Formula	Space group	Functional	Colour CIELAB (L*)	Colour CIELAB (a*)	Colour CIELAB (b*)	Colour CIELAB (C*)
AcCuSb$_{2}$	P4/nmm, no. 129	r²SCAN+rVV10	70	1	-6	6
Ba$_{2}$Au$_{4}$Ga$_{3}$Bi	P$\bar{4}$m2, no. 115	r²SCAN	83	0.00	3	3
NiPdPtSn	P4/nmm, no. 129	r²SCAN	79	2	4	4
Ba$_{4}$Au$_{3}$Bi	I4/mmm, no. 139	r²SCAN	75	-8	16	18
CrRh$_{5}$Ir$_{2}$	I4/mmm, no. 139	r²SCAN	90	-1	3	3
Ir$_{2}$Zn$_{2}$B	Cmcm, no. 63	r²SCAN	74	-2	2	3
La$_{5}$RhZn$_{2}$	Pbam, no. 55	r²SCAN	82	-3	5	5
SrLaAu$_{2}$Ge$_{2}$	Imm2, no. 44	r²SCAN	73	2	10	11
RhIrPt$_{2}$	R3m, no. 160	r²SCAN	91	-1	2	3
Sc$_{2}$Nb$_{3}$Si$_{4}$	P2$_{1}$/c, no. 14	r²SCAN	75	1	1	2
NbCuAuZn	P4mm, no. 99	r²SCAN	77	0.00	4	4
SrPd$_{2}$Ag$_{3}$	P6/mmm, no. 191	r²SCAN	76	2	10	11
Pd$_{3}$Pt$_{5}$	P4/mmm, no. 123	r²SCAN	90	0.00	4	4
La$_{5}$IrGa$_{2}$	Pbam, no. 55	r²SCAN	79	-2	8	8
Ca$_{2}$PtGa	R3m, no. 160	r²SCAN+rVV10	79	2	16	16
Ni$_{3}$InGa$_{2}$	P6/mmm, no. 191	r²SCAN	82	1	10	10
LiPd$_{6}$Si$_{4}$	P$\bar{6}$m2, no. 187	r²SCAN	74	3	-3	4
Sr$_{2}$CaLaIr	P4/mmm, no. 123	r²SCAN	76	8	-2	8
Ga$_{3}$Al$_{5}$	Cmmm, no. 65	r²SCAN	97	0.00	0.00	0.00
TiNiAl$_{2}$	P4/mmm, no. 123	r²SCAN	76	3	3	4
Ba$_{2}$AuBi$_{2}$	C2/m, no. 12	r²SCAN+rVV10	72	0.00	2	2
Ca3Sn4	Immm	r²SCAN	72	0.00	-5	5
Ba$_{2}$IrN	P4/mmm, no. 123	r²SCAN+rVV10	73	-6	3	7
Mg2Zr2CuAgAu2	P-4m2	r²SCAN	76	-3	10	11